First-principles data

| Compound | Symmetry | Functional | Result |
|---|---|---|---|
| WPt2 | I4/mmm | GAM | cell volume V (Z = 2) 93.92 Å³ |
| Fe5CoPtNi | P4/mmm | DFT-PBEsol | cell volume V (8 atoms) 93.68 Å³; volume per atom 11.71 Å³ |